DFT results

According to DFT (r2SCAN), Sc4C2SbAs (P-6m2) has a cell volume of 138.3 Å³ and a number of formula units Z of 1. According to DFT (r2SCAN), ZrPt3 (P63/mmc) has a cell volume (8 atoms) of 130.3 Å³ and a volume per atom of 16.29 Å³. At the PET-OMAD-S (machine-learned potential) level, InAl5N6 (R3) shows a cell volume (hexagonal axes) of 403.4 Å³ and a number of atoms in the cell of 36. At the DFT (r2SCAN) level, Cd2SnSSe2 (I4mm) shows a cell volume of 283.1 Å³ and a number of formula units Z of 2. At the hybrid DFT (HSE06) level, V2PdAu (P4/mmm) shows a cell volume of 57.38 Å³, a number of formula units Z of 1 and a volume per atom of 14.35 Å³. According to vdW-DF-cx, RbPb2Br5 (I4/mcm) has a cell volume of 1008 Å³, a number of atoms in the cell of 32 and a volume per atom of 31.50 Å³. According to DFT (r2SCAN), Mg3V2Al18 (Fd-3m) has a cell volume of 3034 Å³ and a number of formula units Z of 8. At the DFT-PBEsol level, Ga4NP2As (Pmm2) shows a cell volume of 145.0 Å³ and a number of formula units Z of 1. At the PET-MAD-S 1.6 (machine-learned potential) level, InGaAlSb3 (P3m1) shows a cell volume (12 atoms) of 373.2 Å³. At the MACE-MPA-0 (machine-learned potential) level, MgCd3Zn2Se6 (Cm) shows a cell volume (Z = 2) of 659.9 Å³ and a volume per atom of 27.50 Å³. At the DFT (r2SCAN) level, BaNiIn (P63/mmc) shows a cell volume of 173.2 Å³ and a number of formula units Z of 2. According to PET-MAD-S 1.6 (machine-learned potential), GeSi9 (R3m) has a cell volume (hexagonal axes, 30 atoms) of 612.1 Å³ and a volume per atom of 20.40 Å³. According to r2SCAN+U, Mn2GaO2(BO3) (Pbam) has a cell volume (Z = 4) of 366.5 Å³. At the DFT (r2SCAN) level, tetragonal thulium digermanate shows a cell volume of 554.4 Å³ and a number of atoms in the cell of 44. According to DFT (r2SCAN), HfTi2Cr3Ge3 (Pnma) has a cell volume (36 atoms) of 566.3 Å³ and a volume per atom of 15.73 Å³. At the DFT (r2SCAN) level, CGeSi14 (P-4m2) shows a cell volume (16 atoms) of 299.9 Å³.